Calculations on CdBi₂PbO₆ [R3] with r2SCAN yield a S_vib(50 K) of 37 J/(mol K), a S_vib(100 K) of 96 J/(mol K), a S_vib(200 K) of 199 J/(mol K), a S_vib(298 K) of 279 J/(mol K), a S_vib(600 K) of 439 J/(mol K) and a S_vib(1000 K) of 563 J/(mol K).
With PBEsol+DMFT, we obtain for Ti₆CuCo₅ [Cmmm] (biaxially strained by -2% in the (100) plane) a Sommerfeld coefficient γ of 47.58 mJ/(mol K²).
Calculations on InScN₂ [P2/m] with PET-OMAD-S (machine-learned potential) yield a frequency of the lowest Γ-point optical mode (negative values denote imaginary frequencies) of 111.2 cm^-1, an orientation-averaged linear thermal expansion coefficient α_L(300 K) of 10.78 ppm/°C, a Grüneisen parameter at 300 K of 2.062, a constant-pressure heat capacity at 300 K of 82.84 J/(mol K) and an entropy S at T = 298.15 K of 82.84 J/(mol K).
Calculations on ZnGa3Al4 [Pmna] with r2SCAN yield a convex hull distance ΔE_hull of 81 meV atom⁻¹, a cohesive energy per atom of 2.96 eV/atom, a total density of states (TDOS) at E_F of 0.36 per eV per atom, a band value of the electronic specific heat coefficient of 6.88 mJ/(mol K²) and a ρ of 4.90 g/cm^3.